DFT results

## Mg5In (Cm)
r2SCAN results
nearest-neighbour spacing d(Mg–Mg): 3.12 Å
closest Mg–In contact distance: 3.14 Å

## trigonal AcAlPuO6 (P312, #149)
r2SCAN results
formation energy: -3.12 eV atom⁻¹

## tetragonal LaYAgAl (P4mm, #99)
PBEsol results
direction-averaged ρλ: 18.15 10⁻¹⁶ Ω m²
in-plane ρλ product: 17.24 10⁻¹⁶ Ω m²
c-axis resistivity–mean free path product: 20.32 10⁻¹⁶ Ω m²
ν_VRH: 0.309
isotropic aggregate V_P: 3.989 km s⁻¹
polycrystalline transverse sound velocity: 2.099 km s⁻¹

## orthorhombic MnFe8Ni3 (Pmmm, #47), at 5 GPa
OFR2 results
magnetic moment per atom: 2.21 Bohr magnetons per atom

## monoclinic La2Ni2Ga (C2/c, #15), Zn substituting for Ga, 1 in 6
BEEF-vdW results
average DOS within approximately ±0.4 eV of the Fermi level: 0.775 states/eV per atom

## C2H7I3N2O2 (P21/c)
r²SCAN+rVV10 results
closest H–N contact distance: 1.02 Å
closest C–H contact distance: 1.10 Å
closest C–O contact distance: 1.22 Å
closest H–I contact distance: 2.76 Å
nearest-neighbour spacing d(I–I): 2.94 Å

## monoclinic InCrTe3 (P21/m, #11)
HSE06 results
calculated E_g (1L): 0.29 eV

## Hf7ZrO16 (P-1), interstitial Hf
r²SCAN with HSE06 band edges results
remark: further charges may be stable
(+/0) defect level above the top of the valence band: 4.51 eV
(+/0) defect level below the bottom of the conduction band: 1.08 eV

## cubic ScPdPtSn (F-43m, #216)
r²SCAN+SOC results
average DOS within approximately ±0.2 eV of the Fermi level: 0.437 states/eV per atom
Fermi velocity averaged over the Fermi surface: 5.702 10⁵ m/s

## monoclinic C4H8N2O3 (P21, #4), at 3 GPa
HSE06+D3 results
calculated min. direct gap: 6.181 eV
orientationally averaged effective hole mass (harmonic average): 1.916 mₑ

## 2H-aluminum phosphide
r2SCAN results
lowest Γ-point phonon frequency excluding acoustic modes (imaginary reported as negative): 111.7 cm-1
isotropic average of the lattice thermal conductivity tensor at 300 K: 96.75 W/m·K
κ_ph(300 K) perpendicular to the c axis: 99.45 W/m·K
c-axis lattice thermal conductivity at 300 K: 91.33 W/m·K
isotropic average of the lattice thermal conductivity tensor at 300 K in the absence of isotopic disorder: 96.75 W/m·K
measured: AlP (F-43m): thermal conductivity = 0.9 W/(cm K) (300 K); AlP (zincblende, F-43m): thermal conductivity = 90 W/(m K) (298 K)

## monoclinic ordered LiInSe1.5S0.5 (C2, #5)
r²SCAN+rVV10 shifted to the HSE06 gap results
real part of the refractive index for E ∥ b at 589 nm: 2.44
refractive index n at 18° from [100] (λ = 589 nm): 2.45
refractive index at 589 nm at 45° to the c axis: 2.46

## tetragonal NbMo8 (I4/mmm, #139)
OFR2 results
average DOS within approximately ±0.2 eV of the Fermi level: 0.529 states/eV per atom

## TiV2Ir (F-43m), Hf substituting for V (next to 4 Ti and 4 V), 1 in 16
PBEsol results
average DOS within approximately ±0.4 eV of the Fermi level: 0.841 states/eV per atom

## tetragonal Sc2CoPd (P4/mmm, #123)
r2SCAN results
real part ε_1 of the complex permittivity for 633 nm light: -0.09
imaginary relative permittivity (2nk) at 633 nm: 11

## tetragonal FeNi9Sb2 (P4/mmm, #123)
r2SCAN results
closest Fe–Ni contact distance: 2.47 Å
nearest-neighbour spacing d(Ni–Ni): 2.47 Å
closest Ni–Sb contact distance: 2.58 Å